Task: estimate the r2SCAN result for Sr3Zn3Ga8 (Immm).
Answer: ε″ (interband, 0.5 eV) 90, ε″ (interband, 0.75 eV) 45, ε″ (interband, 1 eV) 34, ε″ (interband, 1.25 eV) 39, ε″ (interband, 1.5 eV) 33 and ε″ (interband, 2 eV) 29

Q: What does r2SCAN+rVV10 give for Bi substituting for Hg in Ag2HgSnSe2Te2 (Fmm2) (1 in 4)?
A: The near-Fermi-level density of states (DOS, window half-width ≈ 0.4 eV) is 0.141 states/eV per atom.